orthorhombic intermetallic Au₃Al₅ (Pmmm) by GGA-PBEsol (remark: without LO-TO splitting) => highest-frequency Γ mode without LO–TO splitting 303 cm^-1